Simulation summary

BaTe2O6 (Cmcm, #63), substitutional Cs on the Ba site (Cs(Ba)) by r2SCAN, against HSE06's band edges → defect's deepest level, from the nearer band edge 0.89 eV, dopant acceptor level above the valence-band top 0.89 eV
KWO(P2O7) (P21/c, #14) by r2SCAN+U → elastic constant (C11) 76.9 GPa, elastic constant (C12) 27.0 GPa, elastic constant (C13) 18.8 GPa, elastic constant (C22) 85.2 GPa, elastic constant (C23) 26.8 GPa, elastic constant (C33) 57.9 GPa
LaPdP (P-6m2, #187) by r2SCAN → absorption of a small sphere in water (400 to 700 nm) 13 μm²/μm³, absorption of a small sphere in water (700 to 1350 nm) 1.8 μm²/μm³
TlTaOBr2Cl2 (C2) by HSE06 → calculated layer band gap 2.72 eV
MgAuCuGa (F-43m, #216) by rVV10+SOC → lowest optical phonon at the zone centre (negative if imaginary) 78.43 cm⁻¹
Li3YPu2S6 (C2/m, #12) by r2SCAN → electron effective mass 28.00 electron masses
MgZnS2 (Cm), electrons by r2SCAN+SOC → highest power factor over relaxation time (300 K) 2.0 ×10¹⁰ W/(m K² s), highest power factor over relaxation time (600 K) 5.5 ×10¹⁰ W/(m K² s), highest power factor over relaxation time (900 K) 12 ×10¹⁰ W/(m K² s)
Sc2SbBi (P63/mmc, #194), ε_biax = +1.5% in the (0001) plane by SevenNet-l3i5 (machine-learned potential) (remark: without LO-TO splitting) → highest zone-center phonon 201 cm⁻¹